Simulation summary

Calculations on SrSiF (R-3m) with r²SCAN yield a root-mean-square displacement of Sr along one axis at 0 K of 0.041 Å, a root-mean-square displacement of Si along one axis at 0 K of 0.051 Å and a root-mean-square displacement of F along one axis at 0 K of 0.064 Å. Calculations on InAl(BO3)2 (R-3) with r²SCAN yield a root-mean-square displacement of In along one axis at 0 K of 0.032 Å, a root-mean-square displacement of Al along one axis at 0 K of 0.042 Å, a root-mean-square displacement of B along one axis at 0 K of 0.049 Å and a root-mean-square displacement of O along one axis at 0 K of 0.051 Å. Calculations on Cu3AsS4 (P-43m) with r²SCAN yield a root-mean-square displacement of Cu along one axis at 0 K of 0.052 Å, a root-mean-square displacement of As along one axis at 0 K of 0.041 Å and a root-mean-square displacement of S along one axis at 0 K of 0.052 Å. With r²SCAN+rVV10, we obtain for monoclinic Ba3In2As4 (C2/c, no. 15) a root-mean-square displacement of Ba along one axis at 0 K of 0.043 Å, a root-mean-square displacement of In along one axis at 0 K of 0.040 Å and a root-mean-square displacement of As along one axis at 0 K of 0.045 Å. Calculations on Na2BSO4F3 (P-1) with r²SCAN yield a root-mean-square displacement of Na along one axis at 0 K of 0.071 Å, a root-mean-square displacement of B along one axis at 0 K of 0.058 Å, a root-mean-square displacement of S along one axis at 0 K of 0.046 Å, a root-mean-square displacement of O along one axis at 0 K of 0.065 Å and a root-mean-square displacement of F along one axis at 0 K of 0.069 Å. With r²SCAN+rVV10, we obtain for orthorhombic Sr2CaSe3 (Immm, no. 71) a root-mean-square displacement of Sr along one axis at 0 K of 0.042 Å, a root-mean-square displacement of Ca along one axis at 0 K of 0.053 Å and a root-mean-square displacement of Se along one axis at 0 K of 0.044 Å. Calculations on BiPdSbO6 (P312) with r²SCAN yield a root-mean-square displacement of Bi along one axis at 0 K of 0.032 Å, a root-mean-square displacement of Pd along one axis at 0 K of 0.030 Å, a root-mean-square displacement of Sb along one axis at 0 K of 0.030 Å and a root-mean-square displacement of O along one axis at 0 K of 0.056 Å. With r²SCAN, we obtain for orthorhombic Mg3CdO4 (Pmn2_1, no. 31) a root-mean-square displacement of Mg along one axis at 0 K of 0.050 Å, a root-mean-square displacement of Cd along one axis at 0 K of 0.039 Å and a root-mean-square displacement of O along one axis at 0 K of 0.055 Å. With r²SCAN, we obtain for rhombohedral CsAsF6 (R-3, no. 148) a root-mean-square displacement of Cs along one axis at 0 K of 0.052 Å, a root-mean-square displacement of As along one axis at 0 K of 0.047 Å and a root-mean-square displacement of F along one axis at 0 K of 0.078 Å. With r²SCAN+U+rVV10, we obtain for monoclinic Mn(H2PO4)2·2H2O (P2_1/c, no. 14) a root-mean-square displacement of Mn along one axis at 0 K of 0.047 Å, a root-mean-square displacement of H along one axis at 0 K of 0.130 Å, a root-mean-square displacement of P along one axis at 0 K of 0.047 Å and a root-mean-square displacement of O along one axis at 0 K of 0.068 Å. Calculations on tetragonal PrTeCl (P4/nmm, no. 129) with r²SCAN+rVV10 yield a root-mean-square displacement of Pr along one axis at 0 K of 0.036 Å, a root-mean-square displacement of Te along one axis at 0 K of 0.038 Å and a root-mean-square displacement of Cl along one axis at 0 K of 0.053 Å. With r²SCAN, we obtain for YPtIn (P-62m) a root-mean-square displacement of Y along one axis at 0 K of 0.040 Å, a root-mean-square displacement of Pt along one axis at 0 K of 0.033 Å and a root-mean-square displacement of In along one axis at 0 K of 0.037 Å.